At the DFT-r2SCAN level, rhombohedral Cs3KO2 [R-3m] shows a total spin moment per formula unit of 0.00 μB. At the DFT-r2SCAN level, orthorhombic SmRhH3 [Cmcm] (remark: 4f moments left out) shows a magnetic moment per formula unit of 0.00 μB. According to DFT-r2SCAN, DyNiSi [Pnma] (remark: 4f moments left out) has a magnetic moment of 0.00 μB/formula unit. At the DFT-r2SCAN level, hexagonal ThZn2 [P6/mmm] shows a magnetic moment per formula unit of 0.00 μB. At the DFT-r2SCAN level, monoclinic LiGd2SiB3O10 [P2_1] shows a magnetic moment of 0.00 μB/formula unit. According to r²SCAN+rVV10, rhombohedral LuSbO3 [R3m] has a total magnetic moment per formula unit of 0.00 μB. At the r²SCAN+rVV10 level, β-AuSe shows a net magnetic moment of 0.00 μB per formula unit. According to DFT-HSE06, cubic CrAg3Te4 [P-43m] (remark: another spin order may be lower) has a net magnetic moment of 1.00 μB per formula unit.